Simulation summary

[r2SCAN] monoclinic B4PoO8 (space group C2/c): calculated lowest direct energy gap with spin–orbit effects = 3.40 eV